Computed values

Task: estimate the r²SCAN result for Ag2CdSnSeS3 [Cm].
Answer: magnetic moment 0.00 μB per formula unit

Q: What does PBEsol give for VCr3B8 [Pm]?
A: The magnetic moment is 0.00 μB per formula unit.

Task: estimate the PBEsol result for Ca4AlCo3O10 [Cm] (remark: another spin order may be lower).
Answer: magnetic moment 5.89 μB per formula unit

Task: estimate the r2SCAN+rVV10 result for La3SiSb [Pnma] (remark: the magnetic order is undecided).
Answer: magnetic moment 1.0 μB per formula unit

Task: estimate the r2SCAN+rVV10 result for Ta21Se4S5 [C2/m].
Answer: magnetic moment 0.00 μB per formula unit

Q: What does r²SCAN give for Ba5Ni5Bi [P-6m2]?
A: The magnetic moment is 1.55 μB per formula unit.

Q: What does HSE06 give for MgSb2O6 (magnesium antimonate) [P42/mnm]?
A: The magnetic moment is 0.00 μB per formula unit.

Task: estimate the r2SCAN+U+rVV10 result for RbScTiBr6 [C2/c].
Answer: magnetic moment 2.00 μB per formula unit

Task: estimate the r2SCAN+rVV10 result for Pt2Te3 [P-3m1].
Answer: magnetic moment 0.00 μB per formula unit

Q: What does r2SCAN+rVV10 give for PtTi2Te4 [C2/m]?
A: The magnetic moment is 0.00 μB per formula unit.

Q: What does HSEsol give for LiGdO2 [Pnma] (remark: other calculations of this phase find no net moment)?
A: The magnetic moment is 7.0 μB per formula unit.

Q: What does r²SCAN give for Re3Be2Si4 [Immm] (remark: the magnetic order is undecided)?
A: The magnetic moment is 0.28 μB per formula unit.